When Ca1 Cu1 La1 S3 [Pnma, #62] is calculated with r2SCAN meta-GGA, the effective mass of electrons is 1.10 mₑ.
We ran r2SCAN meta-GGA on ordered Ba$_{0.5}$Sr$_{0.5}$Al$_2$O$_4$ [P-31m, #162] and found that its effective mass of electrons is 0.41 mₑ.